First-principles data

| compound | symmetry | case | functional | theoretical band gap [eV] |
|---|---|---|---|---|
| AlBeNO3Si | P21/m, no. 11 | - | HSE06 hybrid DFT | 6.41 |
| NiPt3 | - | (100)-cut slab, about 8 Å thick | HISS | 0.00 |
| chlorothiazide form I (C7H6ClN3O4S2) | - | +1.5% biaxial strain in the (001) plane | rVV10 | 3.30 |
| Ca2IClF2 | P4mm | - | HSE06 hybrid DFT | 5.11 |